Computed values

Calculations on W3CrB4 (space group Imm2) with MACE-MPA-0 (machine-learned potential) yield a volume of the conventional unit cell of 159.4 Å³ and a number of formula units Z of 2.

Calculations on CdSnO2 (space group P4mm) with rev-vdW-DF2 (remark: doubtful) yield a unit cell volume (4 atoms) of 69.63 Å³ and a volume per atom of 17.41 Å³.

With GGA-PBEsol, we obtain for aurostibite (AuSb2) a unit-cell volume of 296.8 Å³ and a number of formula units Z of 4.

Calculations on Y2Zn15Al2 (space group R-3m) with r²SCAN yield a conventional cell volume (hexagonal axes, Z = 3) of 889.8 Å³.

With HSE, we obtain for KTaMoO6 (space group Cc) a unit-cell volume of 583.2 Å³ and a number of atoms in the cell of 36.

Calculations on beta-tin Ge (space group I41/amd) with GGA-PBE yield a volume of the unit cell (4 atoms) of 76.99 Å³.

Calculations on LiNi3O4 (space group Pm-3m) with r²SCAN yield a cell volume V of 67.68 Å³ and a number of atoms in the cell of 8.

With LDA, we obtain for AgCd2InS4 (space group I-42m) a volume of the conventional unit cell of 381.9 Å³, a number of atoms in the cell of 16 and a volume per atom of 23.87 Å³.

With HSEsol, we obtain for BiCuTeBr2 (space group P-3m1) a unit cell volume of 304.3 Å³, a number of atoms in the cell of 10 and a volume per atom of 30.43 Å³.

Calculations on Mg7Cd8Zn16SnTe32 (space group Cm) with HSEsol yield a unit cell volume of 3932 Å³ and a number of formula units Z of 2.

Calculations on SiO2 (space group P6322) with LAK yield a unit cell volume (12 atoms) of 186.2 Å³.

With GGA-PBEsol, we obtain for NiCu6 (space group Fmmm) a unit cell volume (28 atoms) of 314.5 Å³ and a volume per atom of 11.23 Å³.